formula & space group & case & functional & result \\
\hline
beta-Ga$_2$O$_3$ & C2/m & hafnium at the gallium position next to carbon at the oxygen position (Hf$_{\mathrm{Ga}}$–C$_{\mathrm{O}}$) & HSE06 hybrid DFT & magnetic moment (q = +1) 0 μB; magnetic moment (q = -1) 0 μB \\
wurtzite GaN & - & nitrogen monovacancy next to iron at the gallium position (V$_{\mathrm{N}}$–Fe$_{\mathrm{Ga}}$) & HSE06 hybrid DFT & magnetic moment (q = +3) 5 μB; magnetic moment (q = +2) 4 μB; magnetic moment (q = +1) 5 μB; magnetic moment (q = 0) 4 μB; magnetic moment (q = -1) 3 μB \\